Crystal; Space group; Case; Theory; Result
InSnAs; P-3m1, trigonal; start: HSE06; G0W0 from HSE06 with spin-orbit coupling; "classification margin from one-shot GW 0.37 eV; E_inv (G0W0, negative for inverted bands) -0.70 eV; lasting inversion energy from one-shot GW -0.37 eV"
AgSbTe; Pnma, orthorhombic; start: HSE06; G0W0 from HSE06 with spin-orbit coupling; "classification margin from one-shot GW 0.05 eV; E_inv (G0W0, negative for inverted bands) -0.05 eV"